{"formula": "triclinic La2W2O9", "case": "Nb-on-W substitution, site 2i at 0.34 0.35 0.8", "xc": "DD-RSH-CAM", "trap level Et − Ev (+1/0) [eV]": 1.52, "trap depth Ec − Et (+1/0) [eV]": 4.08, "trap level Et − Ev (0/−1) [eV]": 1.80, "trap depth Ec − Et (0/−1) [eV]": 3.79}
{"formula": "CdZnSe2", "sg": "R3m", "case": "Nd on Cd's site", "xc": "HSE06", "remark": "4f levels left out", "trap level Et − Ev (+1/0) [eV]": 1.71, "trap depth Ec − Et (+1/0) [eV]": 0.02}
{"formula": "Na2Ga2GeO6", "sg": "C2/m", "case": "N on O's site, site 4i at 0.25 0 0.31", "xc": "HSE06", "trap level Et − Ev (+1/0) [eV]": 0.92, "trap depth Ec − Et (+1/0) [eV]": 4.23, "trap level Et − Ev (0/−1) [eV]": 2.21, "trap depth Ec − Et (0/−1) [eV]": 2.94}
{"formula": "wurtzite-stannite Cu2MgSiS4", "case": "F-on-S substitution, site 2a at 0 0.36 0.89", "xc": "r2SCAN with HSE06 band edges", "trap level Et − Ev (+1/−1) [eV]": 1.72, "trap depth Ec − Et (+1/−1) [eV]": 1.35}
{"formula": "inverse spinel MgGa2O4", "sg": "Imma, #74", "case": "interstitial Ga", "xc": "r2SCAN with HSE06 band edges", "remark": "further charges may be stable", "trap level Et − Ev (+3/+1) [eV]": 3.60, "trap depth Ec − Et (+3/+1) [eV]": 0.95}
{"formula": "HfZrO4", "sg": "Pc, #7", "case": "Al-on-Zr substitution paired with an Al-on-Hf substitution, an ordered alloy", "xc": "PBE0", "remark": "the host may rearrange around Al_Hf–Al_Zr(0)", "trap level Et − Ev (0/−2) [eV]": 1.88}
{"formula": "monoclinic Ga2O3", "case": "As-on-O substitution, site 4i at 0.5 0 0.76", "xc": "r2SCAN with HSE06 band edges", "remark": "further charges may be stable", "trap level Et − Ev (+1/0) [eV]": 3.14, "trap depth Ec − Et (+1/0) [eV]": 1.04}
{"formula": "ferroelectric LiNbO3", "sg": "R3c", "case": "Cl on O's site", "xc": "r2SCAN with HSE06 band edges", "remark": "further charges may be stable", "trap level Et − Ev (+1/0) [eV]": 4.31}
{"formula": "chalcopyrite InGaP2", "case": "P vacancy", "xc": "HSE06", "remark": "further charges may be stable", "trap level Et − Ev (+3/+1) [eV]": 0.08, "trap depth Ec − Et (+3/+1) [eV]": 1.89, "trap level Et − Ev (+1/−1) [eV]": 1.41, "trap depth Ec − Et (+1/−1) [eV]": 0.56, "trap level Et − Ev (−1/−2) [eV]": 1.88, "trap depth Ec − Et (−1/−2) [eV]": 0.09}
{"formula": "monoclinic ZrO2", "sg": "P21/c, #14", "case": "Ga-on-Zr substitution paired with an Al-on-Zr substitution", "xc": "HSE06", "remark": "the host may rearrange around Al_Zr–Ga_Zr(+1)", "trap level Et − Ev (+1/0) [eV]": 0.53, "trap depth Ec − Et (+1/0) [eV]": 4.68}
{"formula": "monoclinic SrCuSbOSe2", "sg": "P21/m, #11", "case": "Dy-on-Sr substitution", "xc": "HSE06", "remark": "4f levels left out", "trap level Et − Ev (+1/−1) [eV]": 1.27, "trap depth Ec − Et (+1/−1) [eV]": 0.59}
{"formula": "monoclinic LaTaO4", "sg": "P21/c, #14", "case": "interstitial Ta", "xc": "HSE06", "remark": "further charges may be stable", "trap level Et − Ev (+5/+3) [eV]": 3.90, "trap depth Ec − Et (+5/+3) [eV]": 1.13, "trap level Et − Ev (+3/+1) [eV]": 4.31, "trap depth Ec − Et (+3/+1) [eV]": 0.72}
{"formula": "HfO2", "sg": "P42/nmc", "case": "interstitial C", "xc": "r2SCAN with HSE06 band edges", "trap level Et − Ev (+1/0) [eV]": 4.02}
{"formula": "monoclinic Be2Ge2As3P", "sg": "C2, #5", "case": "Dy-on-Ge substitution", "xc": "HSE06", "remark": "4f levels left out", "trap level Et − Ev (0/−1) [eV]": 0.04, "trap depth Ec − Et (0/−1) [eV]": 1.29}
{"formula": "monoclinic Mg2NbN3", "sg": "C2/c, #15", "case": "Nb antisite on the Mg site", "xc": "HSE06", "remark": "further charges may be stable", "trap level Et − Ev (+3/+2) [eV]": 1.52, "trap depth Ec − Et (+3/+2) [eV]": 0.79, "trap level Et − Ev (+2/+1) [eV]": 1.86, "trap depth Ec − Et (+2/+1) [eV]": 0.45}
{"formula": "tetragonal Ag2HgSiS4", "sg": "I-42m, #121", "case": "Si vacancy", "xc": "r2SCAN with HSE06 band edges", "trap level Et − Ev (+2/0) [eV]": 0.73, "trap depth Ec − Et (+2/0) [eV]": 0.80, "trap level Et − Ev (0/−1) [eV]": 1.06, "trap depth Ec − Et (0/−1) [eV]": 0.47, "trap level Et − Ev (−1/−2) [eV]": 1.15, "trap depth Ec − Et (−1/−2) [eV]": 0.38}
{"formula": "triclinic BaY2Si2O7F2", "sg": "P-1, #2", "case": "Ba vacancy", "xc": "HSE06", "remark": "further charges may be stable", "trap level Et − Ev (+2/0) [eV]": 0.72, "trap depth Ec − Et (+2/0) [eV]": 6.21, "trap level Et − Ev (0/−1) [eV]": 1.05, "trap depth Ec − Et (0/−1) [eV]": 5.88, "trap level Et − Ev (−1/−2) [eV]": 1.24, "trap depth Ec − Et (−1/−2) [eV]": 5.69}
{"formula": "orthorhombic YF3", "sg": "Pnma, #62", "case": "Ca-on-Y substitution", "xc": "r2SCAN with HSE06 band edges", "remark": "further charges may be stable", "trap level Et − Ev (0/−1) [eV]": 2.19, "trap depth Ec − Et (0/−1) [eV]": 8.07}
{"formula": "triclinic GaAl3O6", "sg": "P-1, #2", "case": "Al vacancy, site 2i at 0.32 0.08 0.68", "xc": "r2SCAN with HSE06 band edges", "trap level Et − Ev (−2/−3) [eV]": 2.92, "trap depth Ec − Et (−2/−3) [eV]": 2.84}
{"formula": "monoclinic Cu2TiSe3", "sg": "C2/m, #12", "case": "Al-on-Ti substitution", "xc": "r2SCAN with HSE06 band edges", "trap level Et − Ev (0/−1) [eV]": 0.11, "trap depth Ec − Et (0/−1) [eV]": 0.73}
{"formula": "monoclinic HfAs2O7", "sg": "P21/c, #14", "case": "N-on-O substitution, site 4e at 0.46 0.07 0.36", "xc": "r2SCAN with HSE06 band edges", "remark": "further charges may be stable", "trap level Et − Ev (+2/0) [eV]": 1.94, "trap depth Ec − Et (+2/0) [eV]": 4.31, "trap level Et − Ev (0/−1) [eV]": 3.08, "trap depth Ec − Et (0/−1) [eV]": 3.17}
{"formula": "rutile GeO2", "case": "N-on-O substitution paired with a Ga-on-Ge substitution", "xc": "HSE06", "trap level Et − Ev (−1/−2) [eV]": 2.91, "trap depth Ec − Et (−1/−2) [eV]": 0.83}
{"formula": "Mg2HgCdSe4", "sg": "I-42m", "case": "Hg vacancy", "xc": "r2SCAN+rVV10 with HSE06 band edges", "trap level Et − Ev (−1/−2) [eV]": 1.21, "trap depth Ec − Et (−1/−2) [eV]": 0.77}
{"formula": "h-BN", "sg": "P63/mmc", "case": "N on B's site", "xc": "PBE0", "remark": "the host may rearrange around N_B(-1)", "trap level Et − Ev (0/−1) [eV]": 5.60}
{"formula": "K2NiF4-type Ca2GeO4", "sg": "I4/mmm", "case": "Ge vacancy", "xc": "r2SCAN with HSE06 band edges", "trap level Et − Ev (+2/+1) [eV]": 1.04, "trap depth Ec − Et (+2/+1) [eV]": 4.04, "trap level Et − Ev (−3/−4) [eV]": 2.46, "trap depth Ec − Et (−3/−4) [eV]": 2.62}
{"formula": "rhombohedral Bi2TeS2", "sg": "R3m, #160", "case": "Fe-on-Bi substitution, site 3a at 0 0 0", "xc": "r2SCAN+rVV10 with HSE06 band edges", "trap level Et − Ev (+3/+2) [eV]": 0.20, "trap depth Ec − Et (+3/+2) [eV]": 0.96, "trap level Et − Ev (+2/+1) [eV]": 0.23, "trap depth Ec − Et (+2/+1) [eV]": 0.93, "trap level Et − Ev (+1/0) [eV]": 0.26, "trap depth Ec − Et (+1/0) [eV]": 0.89}
{"formula": "stannite Cu2CdSnS4", "case": "Al-on-Sn substitution", "xc": "HSE06", "trap level Et − Ev (0/−1) [eV]": 0.06, "trap depth Ec − Et (0/−1) [eV]": 1.12}
{"formula": "monoclinic TiGeO4", "sg": "P21/c, #14", "case": "N-on-O substitution, site 4e at 0.35 0.7 0.66", "xc": "r2SCAN with HSE06 band edges", "trap level Et − Ev (+1/0) [eV]": 0.21, "trap depth Ec − Et (+1/0) [eV]": 3.01, "trap level Et − Ev (0/−1) [eV]": 1.73, "trap depth Ec − Et (0/−1) [eV]": 1.49}
{"formula": "rhombohedral Ba3Al(BO3)3", "sg": "R-3, #148", "case": "H interstitial", "xc": "r2SCAN with HSE06 band edges", "trap level Et − Ev (+1/−1) [eV]": 3.46, "trap depth Ec − Et (+1/−1) [eV]": 2.89}
{"formula": "BaSiF6", "sg": "R-3m", "case": "O on F's site", "xc": "r2SCAN with HSE06 band edges", "trap level Et − Ev (+1/0) [eV]": 1.51, "trap depth Ec − Et (+1/0) [eV]": 8.65, "trap level Et − Ev (0/−1) [eV]": 4.42, "trap depth Ec − Et (0/−1) [eV]": 5.75}
{"formula": "CdGaPS", "sg": "R3m", "case": "S on P's site", "xc": "r2SCAN with HSE06 band edges", "trap level Et − Ev (+1/0) [eV]": 2.11, "trap depth Ec − Et (+1/0) [eV]": 0.02}
{"formula": "orthorhombic Y3ScO6", "sg": "Cmc21, #36", "case": "interstitial O", "xc": "r2SCAN with HSE06 band edges", "trap level Et − Ev (−1/−2) [eV]": 1.92, "trap depth Ec − Et (−1/−2) [eV]": 3.47}